Simulation summary

crystal & space group & functional & remark & result & experimental value \\
\hline
AlSiO3 & P-31m, no. 162 & DFT-PBEsol & - & mean electronic relative permittivity 3.154; long-wavelength refractive index (mean over directions) 1.776; birefringence (extraordinary less ordinary index) 0.024 & - \\
Al6Si5 & R-3c, no. 167 & DFT-PBEsol & doubtful & mean electronic relative permittivity 33.38; long-wavelength refractive index (mean over directions) 5.777 & - \\
CaSnN2 & P4/nmm, no. 129 & DFT-PBEsol & doubtful & mean electronic relative permittivity 7.041; long-wavelength refractive index (mean over directions) 2.654 & - \\
Sr2ScTaO6 & R-3, no. 148 & N12 & - & mean electronic relative permittivity 4.593; long-wavelength refractive index (mean over directions) 2.143; birefringence (extraordinary less ordinary index) -0.019 & - \\
BiTaSe4 & I41/a, no. 88 & r2SCAN+D3(BJ)-ATM & doubtful & mean electronic relative permittivity 16.25; long-wavelength refractive index (mean over directions) 4.031 & - \\
ZrS2 & C2/m, no. 12 & r2SCAN+D3(BJ)-ATM & - & mean electronic relative permittivity 9.205; long-wavelength refractive index (mean over directions) 3.034 & ZrS2 (P-3m1): electronic permittivity 9.23 (in the basal plane, infrared reflectivity), refractive index 1.74 (along c) \\
rhombohedral LaGaO3 & - & DFT (LDA) & - & mean electronic relative permittivity 5.053; long-wavelength refractive index (mean over directions) 2.248; birefringence (extraordinary less ordinary index) -0.057 & - \\
LaNbO4 & Cmc21, no. 36 & DFT-PBEsol & - & mean electronic relative permittivity 5.542; long-wavelength refractive index (mean over directions) 2.354 & LaNbO4 (C2/c): refractive index 2.087 (at 589 nm, least principal value) \\